crystal  symmetry  case  method  remark  result
HgSe₀.₃₈₁Te₀.₆₁₉  No. 154  randomly mixed alloy  r2SCAN+rVV10  -  volume per atom 29 Å^3/atom
CoBr2  P-3m1  -  r2SCAN+U+rVV10  -  first moment of the normalized cobalt partial phonon density of states 150 1/cm; first moment of the normalized bromine partial phonon density of states 121 1/cm
CrB-type tantalum monoboride(111) surface  -  -  r2SCAN meta-GGA  -  specific surface energy 3.3 J/m2
NaAg₄Cl₅  No. 139  +1.5% strain along the [001] axis, no transverse cell relaxation  GGA-PBEsol  without LO-TO splitting  highest Γ-point phonon frequency 203 1/cm
VMnCo₆  No. 187  -  GGA-PBEsol  without LO-TO splitting  highest Γ-point phonon frequency 320 1/cm
Ba₂IrO₄  No. 139  shear strain of +1.2% between the [100] and [001] directions  rMS-RPBEl  -  density of states N(E) averaged over approximately EF ± 0.2 eV 0.550 states/eV per atom; ΔE vs. the undeformed cell 0.265 meV/atom; shearing stress (τ) 0.505 GPa
BaSn2S3  P21/m  -  r2SCAN+rVV10  -  elastic stiffness C46 2.1 GPa
C₁₈H₁₇BrN₂O₂  No. 4  -  HSE06 hybrid DFT  -  calculated minimum direct band gap 4.25 eV; calculated electronic band gap Eg with SOC included 4.07 eV
LaGa₆Al  No. 123  under uniaxial strain of +3% in the [110] direction  r2SCAN meta-GGA  -  mean lateral strain ε_lat -1.309 %
Ce₂ZrN₃  No. 164  -  r2SCAN meta-GGA  -  density 7.86 g/cm^3; E_hull (compound itself excluded from the hull) 23 meV/atom; E_coh 6.45 eV/atom; DOS at EF 0.52 per eV per atom
Cs₄CaNi₃F₁₂  No. 166  -  r2SCAN+U and HSE06  -  ε(0) 6
HfTaCoNi  No. 38  -  r2SCAN meta-GGA  -  frequency of the lowest Γ-point optical mode (negative values denote imaginary frequencies) 101.2 1/cm
Tb₂Ni₂In(010) surface  No. 65  Tb termination above Ni and, on the other side, In termination above Tb  r2SCAN meta-GGA  -  average surface energy 1.23 J/m2; directionally averaged mean tensile surface stress f 0.6 N/m
Ba₂Mg₃Cu₂  No. 12  -  r2SCAN meta-GGA  -  DOS at EF 0.60 per eV per atom
CsCuPaSe₃  No. 63  -  r2SCAN+rVV10 shifted to the HSE06 gap  -  refractive index na at 589 nm 2.59; b-axis refractive index at 589 nm 2.30; refractive index nc at 589 nm 2.66
Ag₂Bi₂ZrO₄Se₂  No. 139  under biaxial strain of +0.75% in the (001) plane  mBJ  -  me* 0.29 m_e
NbFeSe₂  No. 14  -  GAM  doubtful: it includes the strain energy of another functional's geometry  E_form -0.2 eV/atom
Sc₃FeCo₈  No. 160  -  r2SCAN+SOC  -  spin part of the magnetisation 1.00 T
PtTiO4  I41md  electrons  HSE06+SOC  -  (PF/τ)_max (300 K) 7.7 ×10¹⁰ W/(m K² s); (PF/τ)_max (600 K) 18 ×10¹⁰ W/(m K² s); (PF/τ)_max (900 K) 30 ×10¹⁰ W/(m K² s)
Cu₂TaNiTe₄(001) surface  No. 42  -  r2SCAN+rVV10  -  specific surface energy 0.5 J/m2
Ag₂ZnSiTe₄  No. 82  temperature: 600, bands: hse06, carriers: holes, doping: 19  perturbation theory (r2SCAN)  -  high-frequency dielectric constant used as input to AMSET 9.2
AgCu₃Zn₄  No. 123  -  PET-OMat-S (machine-learned potential)  -  frequency of the lowest Γ-point optical mode (negative values denote imaginary frequencies) 83.98 1/cm
PtTi₂Te₆  No. 162  -  r2SCAN+rVV10  -  CIELAB lightness L* 70; a* coordinate in CIELAB color space 1; CIELAB b* -6; CIELAB chroma 6
LiErSeS  R3m  -  r2SCAN meta-GGA  -  volume per atom 21 Å^3/atom
CaCo₂SiSn  No. 107  -  HSE06 hybrid DFT  -  frequency of the lowest Γ-point optical mode (negative values denote imaginary frequencies) 159.5 1/cm
VP₂O₇  No. 15  -  r2SCAN+U  -  shear modulus 39.0 GPa; modulus of elasticity in tension 84.0 GPa; Poisson ratio (ν) 0.08; density 3.09 g/cm^3; bulk modulus of elasticity 28.5 GPa; universal elastic anisotropy (AU) 0.91
C8H11FeO5  P21/m  -  HSE06 hybrid DFT  -  calculated monolayer bandgap Eg 3.69 eV
Co₂Fe₃V(PO₄)₆  No. 1  -  r2SCAN+U  -  bulk modulus K 143 GPa
RbCoZrSe₃  No. 11  -  r2SCAN+rVV10  -  separation of the two highest valence bands in the VBM spin channel 0.23 eV
BaAu₂(SO₄)₄  No. 12  T = 300 K  r2SCAN meta-GGA  -  50% thermal conductivity accumulation frequency 41 1/cm
CsAuPaS3  Cmcm  -  HSE06 hybrid DFT  -  calculated Eg 2.3 eV
Mn₂Pd₃O₈  No. 12  -  r2SCAN+U  -  DOS effective mass md* of the conduction band 3.9 m_e; conduction-band effective DOS at room temperature 1.9e+20 per cm³; gap to the next-higher conduction band in the same spin channel 0.05 eV; valence-band hole effective mass 4.8 m_e; density of states effective mass of holes 7.2 m_e; effective density of states in the valence band at room temperature 4.8e+20 per cm³